DFT results

Calculations on trigonal Cs2I3K in P-3m1 with PET-MAD-S 1.6 (machine-learned potential) yield a unit cell volume of 320.2 Å³ and a number of atoms in the cell of 6.

With r2SCAN+U, we obtain for orthorhombic chromium(IV) oxide (CrO2) in Pnma a unit cell volume of 124.9 Å³ and a number of atoms in the cell of 12.